{"compound": "Ta4CuGe", "space_group": "I422", "method": "r2SCAN", "plasma frequency [eV]": 3.51, "rms Fermi velocity [×10⁵ m/s]": 3.87, "resistivity times mean free path [×10⁻¹⁶ Ω m²]": 16.3, "lowest plasma frequency [eV]": 2.80, "highest plasma frequency [eV]": 4.61, "resistivity times mean free path along best axis [×10⁻¹⁶ Ω m²]": 9.28}
{"compound": "orthorhombic C4Hf5N", "space_group": "Immm", "method": "r2SCAN", "plasma frequency [eV]": 4.49, "rms Fermi velocity [×10⁵ m/s]": 8.26, "resistivity times mean free path [×10⁻¹⁶ Ω m²]": 20.8, "lowest plasma frequency [eV]": 3.90, "highest plasma frequency [eV]": 5.05, "resistivity times mean free path along best axis [×10⁻¹⁶ Ω m²]": 17.2}
{"compound": "orthorhombic Al2GaLa", "space_group": "Amm2", "method": "r2SCAN", "plasma frequency [eV]": 3.39, "rms Fermi velocity [×10⁵ m/s]": 5.45, "resistivity times mean free path [×10⁻¹⁶ Ω m²]": 25.1, "lowest plasma frequency [eV]": 2.58, "highest plasma frequency [eV]": 4.58, "resistivity times mean free path along best axis [×10⁻¹⁶ Ω m²]": 14.1}
{"compound": "hexagonal FeGe2Hf6", "space_group": "P-62m", "method": "r2SCAN", "plasma frequency [eV]": 3.07, "rms Fermi velocity [×10⁵ m/s]": 2.88, "resistivity times mean free path [×10⁻¹⁶ Ω m²]": 16.9, "lowest plasma frequency [eV]": 2.17, "highest plasma frequency [eV]": 4.34, "resistivity times mean free path along best axis [×10⁻¹⁶ Ω m²]": 8.91}
{"compound": "monoclinic Cu3Zn2", "space_group": "C2/m", "method": "r2SCAN", "plasma frequency [eV]": 9.13, "rms Fermi velocity [×10⁵ m/s]": 12.6, "resistivity times mean free path [×10⁻¹⁶ Ω m²]": 7.61, "lowest plasma frequency [eV]": 8.46, "highest plasma frequency [eV]": 9.81, "resistivity times mean free path along best axis [×10⁻¹⁶ Ω m²]": 6.81}
{"compound": "Heusler Au2InTh", "method": "r2SCAN", "plasma frequency [eV]": 6.25, "rms Fermi velocity [×10⁵ m/s]": 8.67, "resistivity times mean free path [×10⁻¹⁶ Ω m²]": 11.6}
{"compound": "orthorhombic Au14MgSn", "space_group": "Amm2", "method": "r2SCAN", "plasma frequency [eV]": 5.81, "rms Fermi velocity [×10⁵ m/s]": 8.77, "resistivity times mean free path [×10⁻¹⁶ Ω m²]": 13.8, "lowest plasma frequency [eV]": 5.54, "highest plasma frequency [eV]": 6.02, "resistivity times mean free path along best axis [×10⁻¹⁶ Ω m²]": 13.2}
{"compound": "tetragonal LaMg2Rh2", "space_group": "P4/mbm", "method": "r2SCAN", "plasma frequency [eV]": 3.92, "rms Fermi velocity [×10⁵ m/s]": 6.08, "resistivity times mean free path [×10⁻¹⁶ Ω m²]": 20.1, "lowest plasma frequency [eV]": 3.49, "highest plasma frequency [eV]": 4.68, "resistivity times mean free path along best axis [×10⁻¹⁶ Ω m²]": 14.3}
{"compound": "Zr8Rh3Cu", "space_group": "P4/mmm", "method": "r2SCAN", "plasma frequency [eV]": 3.37, "rms Fermi velocity [×10⁵ m/s]": 3.63, "resistivity times mean free path [×10⁻¹⁶ Ω m²]": 16.9, "lowest plasma frequency [eV]": 2.17, "highest plasma frequency [eV]": 3.84, "resistivity times mean free path along best axis [×10⁻¹⁶ Ω m²]": 13.2}
{"compound": "La3Ir3Ga2", "space_group": "Cmcm", "method": "r2SCAN", "plasma frequency [eV]": 2.76, "rms Fermi velocity [×10⁵ m/s]": 3.76, "resistivity times mean free path [×10⁻¹⁶ Ω m²]": 26.3, "lowest plasma frequency [eV]": 1.66, "highest plasma frequency [eV]": 3.59, "resistivity times mean free path along best axis [×10⁻¹⁶ Ω m²]": 15.9}
{"compound": "rhombohedral Ba2GaPPd6", "space_group": "R-3m", "method": "r2SCAN", "plasma frequency [eV]": 0.82, "rms Fermi velocity [×10⁵ m/s]": 2.25, "resistivity times mean free path [×10⁻¹⁶ Ω m²]": 199, "lowest plasma frequency [eV]": 0.71, "highest plasma frequency [eV]": 0.88, "resistivity times mean free path along best axis [×10⁻¹⁶ Ω m²]": 181}
{"compound": "orthorhombic Ga3RuSc4", "space_group": "Pmm2", "method": "r2SCAN", "plasma frequency [eV]": 3.11, "rms Fermi velocity [×10⁵ m/s]": 3.29, "resistivity times mean free path [×10⁻¹⁶ Ω m²]": 18.4, "lowest plasma frequency [eV]": 1.67, "highest plasma frequency [eV]": 4.20, "resistivity times mean free path along best axis [×10⁻¹⁶ Ω m²]": 11.4}